Computed values

Nb7Mn in I4/mmm by GGA-PBEsol => cell volume V (16 atoms) 264.9 Å³